With r2SCAN+U, from the elastic constants, we obtain for CuMg5O6 (C2) a longitudinal sound velocity vl (polycrystalline average) of 8.65 km s⁻¹, a shear-wave speed in the polycrystal of 5.11 km s⁻¹ and a Debye characteristic temperature from elastic data of 795 K.